Calculations on AlB2N3 [#44] (-1.5% strain along [010], no Poisson relaxation) with optPBE-vdW yield a strain energy per atom of 3.613 meV per atom and a uniaxial normal stress (compression negative) of -10.22 GPa.
Calculations on the (01-11) surface plane of BeHfN2 [#156] with r2SCAN (remark: may be polar) yield a surface energy per unit area of 1.44 J m-2.